First-principles data

Crystal	Symmetry	Case	Functional	Result
Zr₂N	P4₂/mnm	on the lattice of Ti2N	LDA	electronic density of states near the Fermi level (within about 0.2 eV) 0.499 states/eV per atom
Ru₃Ni	Pmm2	+1.5% biaxial strain in the (001) plane, other dimensions held	vdW-DF-cx	electronic density of states near the Fermi level (within about 0.2 eV) 1.059 states/eV per atom; average band velocity magnitude at E_F 3.447 10⁵ m/s
CaCoSi	P4/nmm	-	MS-PBEl	electronic density of states near the Fermi level (within about 0.2 eV) 0.504 states/eV per atom
Ni₂Si	P6₃/mmc	on the lattice of Pt2Si	r2SCAN	electronic density of states near the Fermi level (within about 0.2 eV) 0.612 states/eV per atom; spin polarisation in the vicinity of the Fermi level -4.01 %; maximum atom-resolved spin moment 0.064 Bohr magnetons